Computed values

1. Fe4Co5Al3 (Imm2): PBEsol+SOC (remark: another spin order may be lower) total magnetic moment 13.98 μB per formula unit
2. tetragonal Bi1 Nd1 O1 Se2 (P4/nmm): optB86b-vdW (remark: 4f moments left out) total spin moment per formula unit 0.00 μB
3. Mn3Co3Ga2 (Pmmm): DFT (r2SCAN) net magnetic moment 15.4 μB/formula unit
4. orthorhombic O4 Sn1 Ti1 (Cmmm): r2SCAN+rVV10 magnetic moment 0.00 μB per formula unit
5. tetragonal Ag1 Ga2 Zr7 (P4/mmm): DFT (r2SCAN) total spin moment 0.00 μB per formula unit
6. trigonal K1 Na1 Te4 Ti2 (P-3m1): DFT (r2SCAN) (remark: the magnetic order is undecided) net magnetisation per formula unit 2.0 μ_B
7. LiCaF3 (R3c): r2SCAN+rVV10 total magnetic moment 0.00 μB/formula unit
8. ReFePdNi5 (P4/mmm): DFT-PBE (remark: another spin order may be lower) magnetic moment 4.76 μB/formula unit
9. Cs2MnCl4F2 (I4/mmm): r2SCAN+U+rVV10 magnetic moment 0.00 μB/formula unit
10. trigonal O2 Sn1 V1 (P-3): r2SCAN+U+rVV10 (remark: the magnetic order is undecided) net magnetic moment 1.90 μB per formula unit
11. hexagonal Ba2 Mn1 O6 Tc1 (P-6m2): r2SCAN+U magnetic moment 0.00 μB per formula unit
12. tetragonal Cd1 Fe2 O4 (I41/amd): DFT-PBEsol total spin moment 0.00 μB/formula unit